Pd₂Y₃ in P4/mbm, no. 127 by DFT (r2SCAN) -> cell volume V (10 atoms) 241.0 Å³
Hf₃N₅Sc₃ in C2/m, no. 12 by DFT (r2SCAN) -> volume of the conventional unit cell (22 atoms) 276.3 Å³, volume per atom 12.56 Å³
Ag₃B in P6₃22, no. 182 by DFT (r2SCAN) -> cell volume V (8 atoms) 123.9 Å³
AuGa₂SnSr in Imm2, no. 44 by PET-MAD-S 1.6 (machine-learned potential) -> unit cell volume (Z = 2) 231.5 Å³, volume per atom 23.15 Å³
CoCuO₈Rh₄ in F-43m, no. 216 by DFT (PBEsol) -> unit cell volume (Z = 4) 602.9 Å³
As₃Ni₄Sn in P-6m2, no. 187 by DFT (r2SCAN) -> unit cell volume (8 atoms) 118.3 Å³, volume per atom 14.79 Å³
MoSeTe in P-3m1, no. 164 by PBE+D3(BJ) -> volume of the conventional unit cell (6 atoms) 131.4 Å³, volume per atom 21.90 Å³
B2 YRh in Pm-3m by BLYP -> cell volume V 42.26 Å³, number of atoms in the cell 2
Na₂O₆PtTe in P-31c, no. 163 by DFT (r2SCAN) -> unit cell volume (20 atoms) 250.6 Å³
Ag2AsOF5 in Imm2 by r²SCAN+rVV10 -> volume of the unit cell (Z = 2) 298.3 Å³, volume per atom 16.57 Å³
NbRu in P4/mmm, no. 123 by DFT (PBE) -> unit cell volume (Z = 1) 31.83 Å³
La2CuSiN4 in P21/m by DFT (r2SCAN) -> unit cell volume 257.1 Å³, number of atoms in the cell 16
AlAs₂Ga in Cm, no. 8 by PBE+D3(BJ) -> unit cell volume 184.1 Å³, number of formula units Z 2
Ag₂Bi₂SeTe₃ in C2/m, no. 12 by DFT (r2SCAN) -> unit cell volume 459.7 Å³, number of atoms in the cell 16, volume per atom 28.73 Å³
ZnGePAs in Cc by DFT (r2SCAN) -> cell volume (Z = 4) 338.5 Å³, volume per atom 21.16 Å³
Zr6C3N in C2 by SOGGA -> unit cell volume (Z = 2) 299.8 Å³
AgBeCuSnTe₄ in I-4, no. 82 by PET-OMat-S (machine-learned potential) -> volume of the conventional unit cell 467.3 Å³, number of atoms in the cell 16
Ag₂AlLa in R-3m, no. 166 by DFT (PBEsol) -> cell volume (hexagonal axes) 263.9 Å³, number of formula units Z 3, volume per atom 22.00 Å³
CuFe₃Ir₄ in P4/mmm, no. 123 by MACE-MPA-0 (machine-learned potential) (remark: not the ground state) -> unit cell volume (Z = 1) 107.6 Å³
CoFe₄Ni₂Pd in P4/mmm, no. 123 by MACE-MPA-0 (machine-learned potential) (remark: doubtful: it relaxed to a cell whose proportions differ from the given one's by over 8%) -> cell volume V (8 atoms) 98.95 Å³
IrMgZn₂ in I-4m2, no. 119 by DFT (r2SCAN) -> unit cell volume (Z = 2) 115.3 Å³, volume per atom 14.42 Å³
Ga2AlBP3Sb in P3m1 by DFT (r2SCAN) -> unit cell volume 160.3 Å³, number of atoms in the cell 8
CdSe₂Te₃Zn₄ in R3m, no. 160 by optB88-vdW -> conventional cell volume (hexagonal axes) 862.9 Å³, number of formula units Z 3
LiZnBO3 in P-1 by MACE-MPA-0+D3(BJ) (machine-learned potential) -> cell volume V 123.5 Å³, number of formula units Z 2, volume per atom 10.29 Å³
LaLuRu₆Si₄ in P6/mmm, no. 191 by PET-OMAD-S (machine-learned potential) -> cell volume V (Z = 1) 190.8 Å³
MgO₆Si₂Zn in R3, no. 146 by DFT (PBE) -> unit cell volume (hexagonal axes) 278.0 Å³, number of formula units Z 3, volume per atom 9.268 Å³
Ag₂CaSn₂ in Fmmm, no. 69 by DFT (PBEsol) -> unit-cell volume (Z = 4) 475.9 Å³
AgAu₃Pb in C2/c, no. 15 by hybrid DFT (HSE06) -> unit cell volume (20 atoms) 394.6 Å³, volume per atom 19.73 Å³
IrLa₅Se₄ in I4/m, no. 87 by DFT (r2SCAN) -> volume of the unit cell (Z = 2) 573.8 Å³
NbO₄Ti in Cmmm, no. 65 by CHGNet 0.3.0 (machine-learned potential) -> unit cell volume 138.0 Å³, number of atoms in the cell 12
IrNbPb in F-43m, no. 216 by hybrid DFT (HSE06) -> cell volume 245.0 Å³, number of atoms in the cell 12
AuZr₂ in I4/mmm, no. 139 by DFT (r2SCAN) -> cell volume 126.8 Å³, number of atoms in the cell 6, volume per atom 21.13 Å³